Within r²SCAN, Pb3O4 in P42/mbc is found to have a unit-cell volume of 525.6 Å³ and a number of formula units Z of 4.
SnGa2Ca in P4/mmm was studied in GGA-PBEsol, where its unit-cell volume equals 86.20 Å³ and its number of formula units Z equals 1.
Sn3InLa6 in Pmm2 was studied in HSE (remark: doubtful: it relaxed to a cell whose proportions differ from the given one's by over 8%), where its unit-cell volume equals 334.2 Å³, its number of formula units Z equals 1 and its volume per atom equals 33.42 Å³.
TiGa2BaO6 in P3m1 was studied in r²SCAN, where its unit-cell volume (80 atoms) equals 951.2 Å³.